{"formula": "MgW2Rh9", "sg": "P4/mmm, No. 123", "xc": "DFT-r2SCAN", "G [GPa]": 142, "Young's modulus (Y) [GPa]": 359, "Poisson's ratio": 0.26, "D_calc [g/cm³]": 12.9, "modulus of hydrostatic compression [GPa]": 253, "universal elastic anisotropy index": 0.33}